DFT results

At the DFT (PBEsol) level, trigonal Cu2NiPd3 [P-3m1] (remark: the magnetic order is undecided) shows a largest atomic moment of 0.82 μB, a magnetisation of 0.16 T, a size of the spin polarisation at Fermi level of 59 % and a lead of parallel spins over the best other order of 0.0 meV per magnetic atom. According to DFT (r2SCAN), monoclinic IrMn3Sc2 [C2/m] has a largest atomic moment of 3.39 μB, a magnetisation of 0.27 T and a size of the spin polarisation at Fermi level of 0.00 %. According to DFT (r2SCAN), MnCu2 [Pbcm] has a largest atomic moment of 3.68 μB, a magnetisation of 0.00 T, a size of the spin polarisation at Fermi level of 0.00 % and a lead of parallel spins over the best other order of -269 meV per magnetic atom. According to r2SCAN+U, tetragonal chromium niobate (CrNbO4) [I41md] has a largest atomic moment of 2.41 μB, a magnetisation of 0.00 T and a lead of parallel spins over the best other order of -1 meV per magnetic atom. At the DFT (r2SCAN) level, cubic Fe3Pd [Pm-3n] shows a largest atomic moment of 3.03 μB, a magnetisation of 2.04 T, a size of the spin polarisation at Fermi level of 60 % and a lead of parallel spins over the best other order of 250 meV per magnetic atom. At the r2SCAN+rVV10 level, monoclinic Bi2Te5V [Pm] shows a largest atomic moment of 2.44 μB, a magnetisation of 0.00 T and a lead of parallel spins over the best other order of -8 meV per magnetic atom.